{"compound": "GeSbTe3", "space_group": "No. 160", "method": "vdW-DF-cx", "density [g/cm³]": 6.59, "energy above competing phases [meV/atom]": 23, "states at Fermi level [per eV per atom]": 0.57}
{"compound": "trisilver phosphate (Ag3PO4)", "space_group": "No. 121", "system": "positive charge carriers (holes)", "method": "r2SCAN+SOC", "remark": "The undoped crystal's own electrons and holes change the coefficient by 10 μV/K or more up to 10¹⁹ per cm³ at 600 K and up to 10²⁰ at 900 K, and the second set's often at heavier doping and lower temperature too. Those values, of which some even have their sign reversed, hang on the gap, and on giving electrons and holes the same relaxation time. r2SCAN usually makes a gap too narrow. HSE06 gives these bands a gap of 1.64 eV", "highest power factor over relaxation time (300 K) [×10¹⁰ W/(m K² s)]": 20, "highest power factor over relaxation time (600 K) [×10¹⁰ W/(m K² s)]": 40, "highest power factor over relaxation time (900 K) [×10¹⁰ W/(m K² s)]": 47}
{"compound": "AgInSn2", "space_group": "No. 123", "method": "PBEsol", "density of states within about 0.2 eV of the Fermi level [states/eV per atom]": 0.392, "mean Fermi velocity [10⁵ m/s]": 9.559}
{"compound": "Zn2Ti3O8", "space_group": "P63mc", "method": "r2SCAN", "electron mass (in the ab plane) [m_e]": 1.9}
{"compound": "Na4BaPd3F12", "space_group": "No. 204", "method": "r2SCAN", "electron effective mass [m_e]": 37.00}